r2SCAN run on TmAcNpO6 (space group No. 163) finished: atomic volume = 16.4 Å3/atom
r2SCAN+rVV10 with HSE06 band edges run on orthorhombic SiS2 (space group Ibam), Al on Si's site finished: E_ZPL (electron capture, initial charge 0) = 2.84 eV, E_rel (e⁻ capture at q = 0) = 0.10 eV, photoluminescence peak energy for radiative recombination of a conduction-band electron with the defect in charge state 0 = 2.74 eV, 300 K emission peak width (FWHM) for capture of a CBM electron by the 0 charge state = 0.17 eV
PBEsol run on NaLi2BiO4 (space group Fmmm) (remark: doubtful: it relaxed to a cell whose proportions differ from the given one's by over 8%) finished: median optical transition energy E_med = 4.910 eV, alloy formation enthalpy from the I4/mmm parent compounds Li3BiO4 and Na3BiO4 = 20.02 meV per atom
r2SCAN run on CuPt-ordered GaP0.5As0.5, at p = 2 GPa finished: atomic volume = 21.0 Å3/atom